With r²SCAN+D3(BJ), we obtain for CaZrP₂O₈ (C2/m, No. 12) a lowest ω_opt(Γ) (< 0 if imaginary) of 16.41 cm-1, an average ε∞ of 2.989 and a long-wavelength index of refraction (isotropic average) of 1.729.

Calculations on Mg₂Sc₂Au₃Zn (P-4m2, No. 115) with DFT-r2SCAN yield a mean density of states in a window of roughly ±0.4 eV centred on EF of 0.464 states/eV per atom.

With DFT-r2SCAN, we obtain for Li₄SeO₅ (C2/c, No. 15) an effective electron mass at 18° to the [10−1] direction of 0.64 m0 and a me* perpendicular to that axis of 0.88 m0.

With DFT-HSE06, we obtain for F on O's site in ferroelectric LiNbO3 (R3c) (remark: further charges may be stable) an emission linewidth at 300 K for hole capture by the 0 charge state of 0.68 eV.

Calculations on C₁₅H₁₃FO₃S (P-1, No. 2) with r²SCAN+rVV10 yield an electron effective mass of 4.40 m0.

Calculations on Ag₃AuSe₂ (R32, No. 155) with DFT-r2SCAN (remark: without LO-TO splitting) yield a highest optical phonon frequency at Γ of 202 cm-1.

With PBEsol+DMFT at 600 K, we obtain for Li₂MgFeO₄ (Pmn2₁, No. 31) a DMFT magnetic-ion character of the band-edge states (lesser of the two edge values, 0 if there is no gap or a broad band defines it) of 43 %.

With r²SCAN+SOC, we obtain for the TaPd₈ (100) surface (I4/mmm, No. 139) (16.5 Å thick film) a mean density of states in a window of roughly ±0.2 eV centred on EF of 0.785 states/eV per atom.

With DFT-r2SCAN, we obtain for Sc₈CP₃Se₃ (R-3m, No. 166) an ε2^inter(0.5 eV) of 22, an ε2^inter(0.75 eV) of 5.9, an ε2^inter(1 eV) of 6.4, an ε2^inter(1.25 eV) of 6.5, an ε2^inter(1.5 eV) of 6.0 and an ε2^inter(2 eV) of 4.9.

Calculations on LaY₃S₆ (P2₁/m, No. 11) (300 K) with DFT-r2SCAN yield a frequency at which the normalised accumulated lattice thermal conductivity reaches 50% of 49 cm-1 and a frequency at which the normalised accumulated lattice thermal conductivity reaches 90% of 123 cm-1.

Calculations on Nb₁₂Al₃Sb (Pmmm, No. 47) with DFT-r2SCAN yield a DOS at the Fermi level (SOC included) of 1.29 per eV per atom.

With r²SCAN+U, we obtain for AcFePuO6 (P312) a computed minimum direct band gap of 0.86 eV.

Calculations on R-3m As(0001) on C2/m CuAl(001) with r²SCAN+rVV10 yield a work of interfacial separation of 1.16 J m⁻², a minimum interfacial distance of 2.30 Å and a Φ(As) − Φ(CuAl) of 0.000914 eV.

Calculations on Ca₂MgTeO₆ (P2₁/c, No. 14) (600 K) with DFT-r2SCAN yield a lattice thermal conductivity of 3.2 W/(m K), a monoisotopic lattice thermal conductivity of 3.2 W/(m K), a lattice thermal conductivity at a grain size of 100 nm of 2.7 W/(m K), a thermal diffusivity due to phonons of 0.98 mm²/s, a volumetric specific heat at constant volume of 3.28 MJ/(m³ K) and an anharmonic phonon linewidth as a percentage of phonon frequency (weighted by heat capacity) of 4.4.

Calculations on the NbSn₂/SiGe (100) interface with DFT-r2SCAN yield an interfacial energy per unit area (γ_int) of 0.94 J m⁻².

With DFT-r2SCAN, we obtain for YSc₂As (Cmcm, No. 63) a mean Bader basin volume V_Bader of Y of 21.2 Å^3, a mean Bader basin volume V_Bader of Sc of 19.8 Å^3 and a mean Bader basin volume V_Bader of As of 32.8 Å^3.

With DFT-r2SCAN, we obtain for TiSiC2 (R3m) (-1% biaxial strain in the (0001) plane) a lowest ω_opt(Γ) (< 0 if imaginary) of 66.15 cm-1, an average ε∞ of 12.15 and a long-wavelength index of refraction (isotropic average) of 3.486.

With r²SCAN+rVV10, we obtain for Pm-3m NbRh3(100) on P-3m1 ZrSe2(0001) a minimum interfacial distance of 2.39 Å and a dipole potential step across the interface of -0.352 eV.

With optB88-vdW, we obtain for TaSi₂C₃ (I-4m2, No. 119) a formation energy of 0.00 eV atom⁻¹.

Calculations on BaZn₂GaAl (I-4m2, No. 119) with DFT-r2SCAN yield an abs(CQ) for Zn of 1.72 MHz, a highest zero-field quadrupole resonance frequency of the Zn nuclei of 0.488 MHz, a gallium electric field gradient (Vzz) of -4.14 ×10²¹ V/m², a quadrupole asymmetry parameter for gallium of 0.00, an abs(CQ) for Ga of 17.1 MHz and a highest zero-field quadrupole resonance frequency of the Ga nuclei of 8.55 MHz.

Calculations on ZrNb2O5 (R-3) with DFT-r2SCAN yield a volume of 13.6 Å³ per atom.

With DFT-r2SCAN, we obtain for Sc2Zr2BiSb (I4mm) a zirconium electric field gradient (Vzz) of -2.91 ×10²¹ V/m², a quadrupole asymmetry parameter for zirconium of 0.77, an abs(CQ) for Zr of 12.4 MHz, a highest zero-field quadrupole resonance frequency of the Zr nuclei of 3.40 MHz, a bismuth electric field gradient (Vzz) of 3.20 ×10²¹ V/m² and a quadrupole asymmetry parameter for bismuth of 0.00.

With DFT-r2SCAN, we obtain for Ni3RhGa4 (I4/mmm) a magnetic moment of 0.00 Bohr magnetons per atom.

Calculations on a barium dopant on a cesium site in Cs₂AgAuTe₂ (P-6m2, No. 187) (1/8 substitution) with optB88-vdW (remark: doubtful: it includes the strain energy of another functional's geometry) yield a substitution energy of -0.50 eV.

With phonons alone in PBEsol, at 300 K, we obtain for MoN (P6₃/mmc, No. 194) an electron mean free path at 300 K of 5.3 nm.

Calculations on CuInBr4 (I-4) with PET-OMAD-S (machine-learned potential) yield a volume of 30.9 Å³ per atom.

With DFT-HSE06, we obtain for TaAgGe₂ (P4/nmm, No. 129) a lowest ω_opt(Γ) (< 0 if imaginary) of 37.92 cm-1.

Calculations on the B2 TiRh (100) surface (outermost layer half a plane of Rh, subsurface Ti) with DFT-r2SCAN yield an outward displacement of the outermost Rh atoms relative to the slab centre of -0.27 Å.

Calculations on Th₂Pt₄P₃ (I-4m2, No. 119) with DFT-r2SCAN yield a volume of 18.6 Å³ per atom.

With DFT-r2SCAN, we obtain for a neutral vacancy on the yttrium sublattice in SrY₂Si₃O₁₀ (P-1, No. 2) (under Y-rich conditions, 2i site with fractional coordinates 0.36, 0.75, 0.99) a ΔM_net of 1 Bohr magnetons.

Calculations on F on O's site in ZrCuSiAs-type LaZnAsO (P4/nmm) with r²SCAN with HSE06 band edges (remark: further charges may be stable) yield a (0/+1) defect level above the top of the valence band of 1.30 eV and a donor ionization energy (0/+1) of 0.01 eV.

Calculations on NiAl(110) on LaAlO3(11−20) (rhombohedral perovskite structure) with r²SCAN+rVV10 (remark: this method failed a lab check: a work of adhesion's change between two substrates) yield a work of separation (WoS) of 1.10 J m⁻², a work of adhesion Wad (at most 2γ_metal) of 1.10 J m⁻² and a contact angle of 117 degrees.